Calculated properties

r2SCAN meta-GGA gives NSc2Sn2Y2 [I4/mmm] a bulk modulus of 86 GPa.
HSE06 hybrid DFT gives P on Ge's site in Sr2AlGeP [P21/m] a transition level above valence band (+1/0) of 0.67 eV and a transition level below conduction band (+1/0) of 0.02 eV.
r2SCAN meta-GGA gives BLiSi2 [P4_2/nmc] a mean Bader charge (Li) of 0.88 e, a mean Bader charge (Si) of 0.66 e and a mean Bader charge (B) of -2.19 e.
When Cu (Fm-3m) is measured, the plasma energy is 9.3 eV (optical constants). MS0 gives fcc copper a density of states within about 0.2 eV of the Fermi level of 0.291 states/eV per atom, a mean Fermi velocity of 11.10 10⁵ m/s, a Drude plasma energy (mean over directions) of 9.221 eV and a resistivity times mean free path, ρλ (mean over directions) of 6.461 10⁻¹⁶ Ω m².
r2SCAN+rVV10 gives AcIn2LaSe4 [P2/m] a volume of 32.4 Å³/atom.
r2SCAN+U predicts that UNpO4 [R-3m] has an electron density of states mass of 5.1 m_e, an effective density of conduction states at 300 K of 2.9e+20 per cm³, a distance to the next conduction band of its spin of 0.08 eV, a distance to the conduction bottom of the other spin of 0.89 eV, a hole mass of 5.4 m_e and a hole density of states mass of 7.0 m_e.
r2SCAN meta-GGA gives K2Li2Te6Ti3 [R-3m] a theoretical band gap of 0.00 eV.
r2SCAN meta-GGA gives Ba5La3Ga4O16 [P1] a states at the Fermi level per eV per atom of its element (Ba 5d) of 0.031, a states at the Fermi level per eV per atom of its element (La 5d) of 0.023, a states at the Fermi level per eV per atom of its element (La 4f) of 0.028, a states at the Fermi level per eV per atom of its element (Ga 4s) of 0.001, a states at the Fermi level per eV per atom of its element (Ga 4p) of 0.006 and a states at the Fermi level per eV per atom of its element (O 2p) of 0.70.
r2SCAN+rVV10 with HSE06 band edges gives Mo0.25W0.75Te2 on GaS (remark: this method failed a lab check: barrier for holes) a hole barrier from the lower sheet into the upper of -2.01 eV.
TASK predicts that C8H12O4 [P-1] (at 2 GPa) (remark: doubtful) has an electron effective mass of 3.94 m_e.
r2SCAN meta-GGA predicts that bismite (bismuth oxide) (at 10 GPa) (remark: without LO-TO splitting) has a highest zone-center phonon of 566 cm-1.
r2SCAN meta-GGA gives MgNd4Ru [F-43m] an interband ε2 (3 eV) of 14 and an interband ε2 (5 eV) of 4.0.
r2SCAN meta-GGA predicts that GePdSi2Sr [I4mm] (remark: metallic, and in good metals electrons carry most of the heat) has a bulk over shear modulus of 2.08, a longitudinal sound speed of 5.07 km/s, a transverse sound speed of 2.74 km/s, a mean sound speed of 3.06 km/s, a Debye temperature of 340 K and a minimum lattice thermal conductivity of 0.82 W/(m K).
r2SCAN meta-GGA predicts that the 193Ir Mössbauer parameters of CoIr4Si3Y2 [P-4m2] has a mean isomer shift against Ir metal of 0.73 mm/s.
HSE06 hybrid DFT predicts that Zr4Te3Se [Pm] has a formation energy of -1.13 eV/atom.
r2SCAN+U predicts that In2MoO5 [Pnma] has a density of 6.78 g/cm³ and an energy above competing phases of 84 meV/atom.
r2SCAN meta-GGA gives BaHgO2 [R-3m] a highest phonon frequency of 708 cm-1, a highest longitudinal phonon frequency at gamma of 707 cm-1, a mean phonon frequency of 222 cm-1, a Debye temperature of the mean phonon frequency of 426 K, a widest phonon gap of 279 cm-1 and a zero point energy of 41.3 meV/atom.
HISS gives Hf2Ru [P4/mmm] a density of states within about 0.2 eV of the Fermi level of 0.511 states/eV per atom.
r2SCAN meta-GGA gives FeRu2V3 [Cmmm] a magnetic moment of 0.00 μB/atom.
r2SCAN + SOC predicts that C12H20N10O6Zn [P-1] has a r2SCAN gap with the coupling of 3.70 eV.
r2SCAN meta-GGA predicts that TiAg4 [I4/m] has a Neel temperature of 280 K, a mean field temperature of 342 K, a Curie Weiss temperature of -403 K, a magnon bandwidth of 197 meV and a fastest magnon speed of 94 km/s.
r2SCAN+rVV10 gives Cl3KRb2 [Immm] an electron density of states mass of 0.43 m_e, an effective density of conduction states at 300 K of 7.2e+18 per cm³, a distance to the next conduction band of 1.82 eV, a hole mass of 4.0 m_e, a hole density of states mass of 7.8 m_e and an effective density of valence states at 300 K of 5.4e+20 per cm³.
Boltzmann equation in PET-MAD, on a structure that the potential relaxed and DFT didn't gives nickel dioxide (NiO2) [Fd-3m] (temperature: 300, grain: 50) a mean lattice thermal conductivity at 300 K by the Boltzmann equation in a learned potential of 97.73 W/(m K), a lattice thermal conductivity in its best direction at 300 K by the Boltzmann equation in a learned potential of 97.73 W/(m K), a lattice thermal conductivity in its worst direction at 300 K by the Boltzmann equation in a learned potential of 97.73 W/(m K), a ratio of the best direction's lattice thermal conductivity to the worst's at 300 K by the Boltzmann equation in a learned potential of 1.00, a mean lattice thermal conductivity with one isotope of each element at 300 K by the Boltzmann equation in a learned potential of 108.52 W/(m K) and a mean width of the phonons, as a share of their frequency, at 300 K by the Boltzmann equation in a learned potential of 0.20 %.
r2SCAN meta-GGA gives Al3RhRu2 [P4/mmm] a wavelength (dip in reflectance) of 570 nm and a reflectance (dip in reflectance) of 36 %.